Simulation summary

Within r2SCAN+U, orthorhombic KCrVF6 (Cmc21) is found to have a net magnetic moment of 0.00 μB per formula unit.
trigonal Hf9GeTe17 (P3m1) was studied in r2SCAN, where its net magnetic moment equals 0.00 μB per formula unit.
tetragonal NiAu3 (P4/mmm) was studied in r2SCAN, where its net magnetic moment equals 0.00 μB per formula unit.
tetragonal lithium gadolinium double molybdate (I-4) was studied in r2SCAN+U (remark: the magnetic order is undecided), where its net magnetic moment equals 7.00 μB per formula unit.
Within LDA, orthorhombic CsGdZnTe3 (Cmcm) (remark: in its own antiferromagnetic order) is found to have a net magnetic moment of 0.00 μB per formula unit.
Tl2InGaTe4 (I-42m) was studied in r2SCAN+rVV10, where its net magnetic moment equals 0.00 μB per formula unit.
Within SOGGA, tetragonal Mg2NdSi2 (P4/mmm) (remark: other calculations of this phase find no net moment) is found to have a net magnetic moment of 3.41 μB per formula unit.
Within PBEsol, rhombohedral K2SrCu (R-3m) is found to have a net magnetic moment of 0.00 μB per formula unit.
Within r2SCAN, Cs4ThO4 (C2/m) is found to have a net magnetic moment of 0.00 μB per formula unit.
Within r2SCAN, Sr2Th4H13 (P4mm) is found to have a net magnetic moment of 0.00 μB per formula unit.
Within PBE+D3(BJ), triclinic CuC2N2Se2 (P-1) (remark: another spin order may be lower) is found to have a net magnetic moment of 0.93 μB per formula unit.
Within r2SCAN, L12 Pt3Fe (Pm-3m) (remark: not the ground state) is found to have a net magnetic moment of 4.72 μB per formula unit.
Within r2SCAN, tetragonal CaSmNiO4 (I4mm) (remark: 4f moments left out; the magnetic order is undecided) is found to have a net magnetic moment of 1.00 μB per formula unit.
Within PBE+U, hexagonal Ba3Co2MoO9 (P63/mmc) is found to have a net magnetic moment of 0.00 μB per formula unit.
orthorhombic Y2Mg3Ni2 (Cmmm) was studied in r2SCAN, where its net magnetic moment equals 0.00 μB per formula unit.
hexagonal Ni2SbTe (P-6m2) was studied in r2SCAN, where its net magnetic moment equals 0.00 μB per formula unit.
tetragonal NaLiMnO2 (P-4m2) was studied in r2SCAN, where its net magnetic moment equals 0.00 μB per formula unit.
Within PBEsol, tetragonal Dy4Cd (I4/mmm) (remark: 4f moments left out) is found to have a net magnetic moment of 0.00 μB per formula unit.
Within HSE06, monoclinic HfTaO3N (Pc) is found to have a net magnetic moment of 0.00 μB per formula unit.
Within HSE06, L10 NiFe (P4/mmm) is found to have a net magnetic moment of 3.78 μB per formula unit.
Within HSE06, MgMn2P2 (P-3m1) (remark: other calculations of this phase find no net moment) is found to have a net magnetic moment of 9.99 μB per formula unit.
rhombohedral Zn2FeAl3O8 (R-3m) was studied in r2SCAN+U, where its net magnetic moment equals 0.00 μB per formula unit.
trigonal EuBe2As2 (P-3m1) was studied in r2SCAN+rVV10, where its net magnetic moment equals 7.0 μB per formula unit.
Within r2SCAN, orthorhombic Zr2CoPd (Amm2) is found to have a net magnetic moment of 0.00 μB per formula unit.